DFT results

r2SCAN+rVV10 run on amorphous Al0.54Hf0.25Si0.21O1.73 (remark: a learned potential made the glass) finished: density = 4.764 g/cm³, Young's modulus = 138.572 GPa, mean coordination of the cations = 4.919, mean bond length = 1.881 Å, formation energy = -3.276 eV/atom
r2SCAN run on CuSbN2 (space group I-42d) finished: density = 6.642 g/cm³, mean distance to the nearest neighbour = 2.043 Å, lattice constant a = 4.749 Å, lattice constant c = 9.458 Å, mean distance from the Sb site to its 4 nearest neighbours = 2.033 Å